monoclinic V5Te4 [#12] (T = 300 K) was studied in r2SCAN, where its frequency below which heat is carried (50%) equals 51 cm-1 and its frequency below which heat is carried (90%) equals 92 cm-1.

orthorhombic La2OS2 [#36] (T = 300 K) was studied in r2SCAN, where its frequency below which heat is carried (50%) equals 47 cm-1 and its frequency below which heat is carried (90%) equals 150 cm-1.

Ca2GaSbO6 [P21/c] (at 300 K) was studied in r2SCAN, where its frequency below which heat is carried (50%) equals 87 cm-1 and its frequency below which heat is carried (90%) equals 237 cm-1.

tetragonal LiBaZr2F11 [#87] (T = 300 K) was studied in r2SCAN, where its frequency below which heat is carried (50%) equals 47 cm-1 and its frequency below which heat is carried (90%) equals 180 cm-1.

trigonal silicon telluride [#162] (T = 300 K) was studied in r2SCAN+rVV10, where its frequency below which heat is carried (50%) equals 37 cm-1 and its frequency below which heat is carried (90%) equals 65 cm-1.

Within r2SCAN+U, rhombohedral MnCr2SnO6 [#146] (T = 600 K) is found to have a frequency below which heat is carried (50%) of 74 cm-1 and a frequency below which heat is carried (90%) of 145 cm-1.

orthorhombic V2SiO4 [#62] (T = 300 K) was studied in r2SCAN+U, where its frequency below which heat is carried (50%) equals 85 cm-1 and its frequency below which heat is carried (90%) equals 195 cm-1.

Within r2SCAN+U, Ba2Fe3O8 [P-1] (at 600 K) is found to have a frequency below which heat is carried (50%) of 54 cm-1 and a frequency below which heat is carried (90%) of 422 cm-1.

cubic PtCu3 [#221] (T = 300 K) was studied in r2SCAN, where its frequency below which heat is carried (50%) equals 74 cm-1 and its frequency below which heat is carried (90%) equals 164 cm-1.

orthorhombic La2Al2GeS8 [#36] (T = 600 K) was studied in r2SCAN, where its frequency below which heat is carried (50%) equals 37 cm-1 and its frequency below which heat is carried (90%) equals 128 cm-1.

Within r2SCAN+U, rhombohedral LaMo3(BO3)4 [#155] (T = 600 K) is found to have a frequency below which heat is carried (50%) of 76 cm-1 and a frequency below which heat is carried (90%) of 215 cm-1.

Within r2SCAN+U, orthorhombic vanadium(III) phosphate [#63] (T = 600 K) is found to have a frequency below which heat is carried (50%) of 113 cm-1 and a frequency below which heat is carried (90%) of 278 cm-1.